At the r²SCAN+D3(BJ) level, La3ScH4I8 [No. 44] (remark: doubtful) shows an effective mass of electrons of 1.14 m_0.
At the DFT-r2SCAN level, Rb2ZnO2 [No. 14] shows an effective mass of electrons of 0.42 m_0.
At the r²SCAN+rVV10 level, Rb2Ge2Se5 [No. 15] shows an effective mass of electrons of 0.45 m_0.
At the r²SCAN+U level, LiNiAsO4 [No. 74] shows an effective mass of electrons of 0.43 m_0.
According to r²SCAN+U, CuFeCrO4 [No. 91] has an effective mass of electrons of 1.40 m_0.
According to DFT-PBEsol, MgGa2HfO6 [No. 146] has an effective mass of electrons of 0.36 m_0.
According to TASK, NaCaLuF6 [P3] has an effective mass of electrons of 1.53 m_0.
At the DFT-r2SCAN level, Ba3V2O3S4 [No. 173] shows an effective mass of electrons of 5.00 m_0.